Within r2SCAN meta-GGA, NiPdS2 (P-4m2) is found to have a sunlight absorbed by an opaque piece of 56 %, a daylight through a 10 nm film of 25 %, a width of hyperbolic range of 0.00 eV and a mean interband ε2 from 800 to 2500 nm of 6.7.
K3Mn2O8 (R-3m) was studied in r2SCAN+U, where its sunlight absorbed by an opaque piece equals 84 %, its daylight through a 10 nm film equals 71 % and its mean interband ε2 from 800 to 2500 nm equals 0.17.
ZrCr2Al4 (I4/mmm) was studied in r2SCAN meta-GGA, where its sunlight absorbed by an opaque piece equals 48 %, its daylight through a 10 nm film equals 25 %, its width of hyperbolic range equals 0.00 eV and its mean interband ε2 from 800 to 2500 nm equals 33.
Sr2AgAuP2 (P-6m2) was studied in r2SCAN meta-GGA, where its sunlight absorbed by an opaque piece equals 63 %, its daylight through a 10 nm film equals 32 %, its width of hyperbolic range equals 0.00 eV and its mean interband ε2 from 800 to 2500 nm equals 4.5.
Within r2SCAN meta-GGA, NaCd4As3 (R-3m) is found to have a sunlight absorbed by an opaque piece of 61 %, a daylight through a 10 nm film of 40 %, a width of hyperbolic range of 0.00 eV and a mean interband ε2 from 800 to 2500 nm of 3.7.
Within r2SCAN meta-GGA, YMg2GeN (P4/mmm) is found to have a sunlight absorbed by an opaque piece of 58 %, a daylight through a 10 nm film of 29 %, a width of hyperbolic range of 0.00 eV and a mean interband ε2 from 800 to 2500 nm of 12.
Y4InCBi (Cmcm) was studied in r2SCAN meta-GGA, where its sunlight absorbed by an opaque piece equals 55 %, its daylight through a 10 nm film equals 37 %, its width of hyperbolic range equals 0.00 eV and its mean interband ε2 from 800 to 2500 nm equals 22.
Li4Ba3Bi4 (Immm) was studied in r2SCAN+rVV10, where its sunlight absorbed by an opaque piece equals 65 %, its daylight through a 10 nm film equals 38 %, its width of hyperbolic range equals 0.14 eV and its mean interband ε2 from 800 to 2500 nm equals 2.3.